First-principles data

According to r2SCAN+U+rVV10, Cs3MnCl6 (space group I4/mmm) has a unit cell volume of 695.8 Å³ and a number of formula units Z of 2.
At the r2SCAN+D3(BJ) level, ZrIrAuZn (space group I-4m2) shows a unit cell volume of 129.3 Å³ and a number of atoms in the cell of 8.
According to DFT (PBEsol), MgScAlO4 (space group R3m) has a cell volume (hexagonal axes) of 227.6 Å³, a number of atoms in the cell of 21 and a volume per atom of 10.84 Å³.
At the r2SCAN-L level, ZnVF6 (space group R-3m) shows a volume of the conventional unit cell (hexagonal axes, Z = 3) of 258.7 Å³ and a volume per atom of 10.78 Å³.
According to r2SCAN+rVV10, RuIr2O7 (space group P-1) has a cell volume V of 419.2 Å³ and a number of atoms in the cell of 40.
At the PET-OMat-S (machine-learned potential) level, Ni8SnAs2 (space group P-1) shows a unit-cell volume (Z = 1) of 137.7 Å³.
At the SevenNet-0 (machine-learned potential) level, HgZn4S5 (space group I-4) shows a unit cell volume of 429.2 Å³ and a number of formula units Z of 2.
According to SevenNet-0 (machine-learned potential), MgYIr2Ga2 (space group P-3m1) has a cell volume (6 atoms) of 106.5 Å³.
At the DFT (PBE) level, HfTaC2 (space group P4/mmm) shows a unit cell volume of 46.52 Å³ and a number of formula units Z of 1.
At the DFT (PBEsol) level, Cd5Hg3S8 (space group P3m1) shows a volume of the unit cell of 399.2 Å³ and a number of formula units Z of 1.
According to HSE06 hybrid DFT, α-ThSi2-type LaSi2 has a volume of the conventional unit cell (Z = 4) of 259.9 Å³ and a volume per atom of 21.65 Å³.
According to r2SCAN meta-GGA, Li2AlNb2VO10 (space group I4/m) has a unit cell volume of 1500 Å³ and a number of formula units Z of 8.
According to PET-OMAD-S (machine-learned potential), Cd4Sb2Se (space group P-6m2) has a cell volume V (Z = 1) of 231.5 Å³ and a volume per atom of 33.08 Å³.
According to DFT (PBEsol), V2MoC2 (space group Cmc21) has a volume of the unit cell (20 atoms) of 202.0 Å³.
At the DFT (PBEsol) level, Ta2HfSnS4 (space group P-6m2) shows a unit cell volume (Z = 2) of 312.0 Å³.
At the r2SCAN meta-GGA level, BaSbF (space group P21/m) shows a cell volume of 175.9 Å³ and a number of formula units Z of 2.